{"formula": "CsCoScSe3", "sg": "Cmcm", "case": "at 300 K", "xc": "r2SCAN+rVV10", "cubic forces at classical thermal displacements percent of harmonic": 23, "four phonon percent of heat carrying phonons scattering": 12, "tunnelling percent of conductivity": 4}
{"formula": "Sc5Se4S", "sg": "Immm, orthorhombic", "case": "neutral V_Sc defect (site 3 of 3), 30-atom cell, from the pure elements", "xc": "r2SCAN+SOC", "remark": "doubtful: it includes the strain energy of another functional's geometry", "formation energy [eV]": 0.54}
{"formula": "Be12Ti", "sg": "I4/mmm, tetragonal", "measured": "a = 7.35, c = 4.19 Å (D2b, alternative cell to larger D2a cell)", "xc": "LAK", "lattice constant a [Å]": 7.333, "lattice constant c [Å]": 4.167}
{"formula": "Ag5AsSe4", "sg": "P1, triclinic", "case": "conduction electrons", "xc": "HSE06 + spin-orbit coupling", "highest power factor over relaxation time (with a coefficient of at least 100 microvolt per K, 300 K) [×10¹⁰ W/(m K² s)]": 6.1}
{"formula": "orthorhombic ZnSiN2(010) deposited on cubic Cu3TaS4(110)", "xc": "r2SCAN+rVV10", "work of separation [J/m²]": 0.877, "shortest distance across [Å]": 1.89, "interface dipole [eV]": 0.394}
{"formula": "ZnS", "sg": "R3m, rhombohedral", "measured": "ZnS (zinc blende, F-43m): band gap 3.68 eV (direct, bulk)", "xc": "HSE06", "calculated least direct gap [eV]": 3.38}
{"formula": "In4AlSb5", "sg": "R3m", "xc": "OFR2", "calculated band gap [eV]": 0.22}
{"formula": "C12H8CoN4O2", "sg": "P21/c", "xc": "r2SCAN+rVV10", "hole mass (normal to the bc plane) [m_e]": 11}
{"formula": "La2NiN3", "sg": "Immm", "xc": "r2SCAN", "states at the Fermi level per eV per atom of its element (La 5d)": 0.066, "states at the Fermi level per eV per atom of its element (La 4f)": 0.031, "states at the Fermi level per eV per atom of its element (Ni 3d)": 0.36, "states at the Fermi level per eV per atom of its element (N 2p)": 0.26}
{"formula": "LaSi3N5", "sg": "P2_12_12_1, orthorhombic", "xc": "r2SCAN", "remark": "signs depend on the cell's orientation", "ions' part of the Pockels coefficient (r41) [pm/V]": 0.07, "ions' part of the Pockels coefficient (r52) [pm/V]": 0.05, "ions' part of the Pockels coefficient (r63) [pm/V]": 0.05}
{"formula": "C29H35NO6", "sg": "P1, triclinic", "xc": "r2SCAN+rVV10", "electron density of states mass [m_e]": 9.9, "effective density of conduction states at 300 K [per cm³]": 7.8e+20, "distance to the next conduction band [eV]": 0.50, "hole density of states mass [m_e]": 16, "effective density of valence states at 300 K [per cm³]": 1.7e+21, "distance to the next valence band [eV]": 0.91}
{"formula": "AlAu6La2", "sg": "P-3m1, trigonal", "xc": "r2SCAN", "states at Fermi level with spin-orbit coupling [per eV per atom]": 0.39}
{"formula": "IrBa2", "sg": "C2/m, monoclinic", "xc": "r2SCAN+rVV10", "exfoliation energy [meV/Å²]": 31.9, "exfoliation energy [meV/atom]": 168, "layer states at Fermi level [per eV per atom]": 0.83, "layer work function [eV]": 2.45, "layer thickness between outermost nuclei [Å]": 3.76}
{"formula": "La5RuPb3", "sg": "P63/mcm", "case": "(0001) surface, ending in La2Ru over La3Pb3", "xc": "r2SCAN", "work function [eV]": 2.26}
{"formula": "In4MnZnSe8", "sg": "P-4, tetragonal", "xc": "r2SCAN+rVV10", "largest spin moment within a sphere [μB]": 4.26}
{"formula": "K3TaI2Cl6", "sg": "C2/m", "xc": "r2SCAN+rVV10", "calculated least direct gap [eV]": 1.46, "calculated band gap with spin-orbit coupling [eV]": 1.19}